Rb2NaInAs2 (Ibam) by r²SCAN+rVV10 → volume 30.6 Å³/atom
Hf3NbS8 (P-3m1), neutral interstitial Nb, supercell size: 36 atoms by r²SCAN+rVV10 (remark: doubtful: the cells may differ in a second way, such as a distortion that only some of them made, so their differences needn't come from the stated change) → density of states within about 0.4 eV of the Fermi level 0.160 states/eV per atom
BeZnSi2P4 (I-4) by PBEsol → elastic Debye temperature 576.8 K
PbBi2S4 (Pnma) by HSEsol → calculated band gap 1.43 eV
Am2Bi (I4/mmm) by r²SCAN+rVV10 → field gradient Vzz (Bi) -1.86 ×10²¹ V/m², field gradient's asymmetry (Bi) 0.00, quadrupole coupling size (Bi) 19.0 MHz, highest NQR line (Bi) 3.17 MHz
BaTm2Te4 (Pnma) by r²SCAN+rVV10 → elastic constant (C11) 78.6 GPa, elastic constant (C12) 25.9 GPa, elastic constant (C13) 29.5 GPa, elastic constant (C22) 79.1 GPa, elastic constant (C23) 33.9 GPa, elastic constant (C33) 81.2 GPa
Li2TlCoO4 (I-42m) by r²SCAN+U shifted to the HSE06 gap → calculated onset above band gap 0.57 eV, onset of direct absorption at 10 per μm 3.16 eV, direct absorption at 589 nm 0.00 per μm, efficiency of an ideal solar cell 0.5 μm thick by direct absorption 9.3 %
Fr2KRhF6 (Fm-3m) by r2SCAN → mean Bader basin volume (Fr) 36.9 Å³, mean Bader basin volume (K) 18.0 Å³, mean Bader basin volume (Rh) 11.7 Å³, mean Bader basin volume (F) 14.7 Å³
Na2CeUSe4 (P2/m) by r²SCAN+rVV10 → sizes of spin moments (with spin-orbit coupling, Ce) 1.01 μB, sizes of spin moments (with spin-orbit coupling, U) 2.49 μB
K2Yb2BiAs (P4mm) by r²SCAN+rVV10 → energy above hull 93 meV/atom, cohesive energy 2.87 eV/atom, density 5.52 g/cm³, formation energy with spin-orbit coupling -0.855 eV/atom
wurtzite ZnO (P63mc), Mg on Zn's site next to N on O's site by PBE0 (remark: the host may rearrange around Mg_Zn–N_O(+3); the host may rearrange around N_O(+3)) → binding energy (positive if they attract) (Mg_Zn(0) + N_O(+3) → Mg_Zn–N_O(+3)) -0.19 eV
C2/m TaSb2(20-1) on top of P42/nmc HfO2(001) by r²SCAN+rVV10 with HSE06 band edges (remark: this method failed a lab check: a barrier's change between two metals on one substrate) → electron barrier 1.77 eV, hole barrier 4.53 eV
Tl2ZrF6 (P42/mnm) by r2SCAN → volume 21.4 Å³/atom
Ga8As7P (F-43m), holes by r²SCAN+SOC → Seebeck coefficient at 900 K (doping 1e+18 per cm³) 622 μV/K, Seebeck coefficient at 900 K (doping 1e+19 per cm³) 430 μV/K, Seebeck coefficient at 900 K (doping 1e+20 per cm³) 245 μV/K, Seebeck coefficient at 900 K (doping 1e+21 per cm³) 104 μV/K
KCuCrSe2S (P21/m) by r2SCAN → nearest neighbours (Cu–Se) 2.36 Å, nearest neighbours (Cr–S) 2.38 Å, nearest neighbours (K–S) 3.16 Å
cubic BAs (F-43m), As monovacancy next to H in an interstitial position by r2SCAN (remark: v_As–H_i can rearrange into a lower defect; v_As(+1) can rearrange into a lower defect) → binding energy (positive if they attract) (v_As(+1) + H_i(0) → v_As–H_i(+1)) 3.36 eV
K5Li2NdF10 (Pnma) by r2SCAN → electrons per atom (filled shells, K 3p) 6.0, band centre from the valence band top (filled shells, K 3p) -9.67 eV, electrons per atom (filled shells, Nd 5d) 1.0, band centre from the valence band top (filled shells, Nd 5d) -1.79 eV, electrons per atom (filled shells, F 2p) 5.8, band centre from the valence band top (filled shells, F 2p) -0.89 eV
ZnMnO2 (P3m1) by r2SCAN → formation energy -1.75 eV/atom
CoCrCl6 (C2) by r²SCAN+U+rVV10 → quadrupole coupling size (Cr) 1.92 MHz, highest NQR line (Cr) 0.964 MHz
Sr2Ir, (110) film, about 8 Å thick, with Rh for the outermost Ir by mBEEF → work function 2.83 eV
Ti2Ni2GeSb (I-42d) by r2SCAN → colour CIELAB (L*) 76, colour CIELAB (a*) 0.00, colour CIELAB (b*) -2, colour CIELAB (C*) 2
orthorhombic perovskite LaGaO3, interstitial O, in the growth environment that most promotes this defect by r²SCAN with HSE06 band edges (remark: further charges may be stable) → formation energy with Fermi level at valence band top (charge 0) 3.09 eV, formation energy with Fermi level at valence band top (charge -1) 6.40 eV, formation energy with Fermi level at valence band top (charge -2) 9.16 eV
Tl3Ca2USe6 (C2/m) by r²SCAN+rVV10 → electron density of states mass 7.1 m_e, effective density of conduction states at 300 K 4.7e+20 per cm³, distance to the next conduction band of its spin 0.00 eV, hole mass 0.94 m_e, hole density of states mass 1.2 m_e, effective density of valence states at 300 K 3.3e+19 per cm³
Ag3Te2Se (Immm) by r2SCAN → reflectance (450 nm) 3 %, reflectance (550 nm) 85 %, reflectance (633 nm) 91 %, reflectance (650 nm) 92 %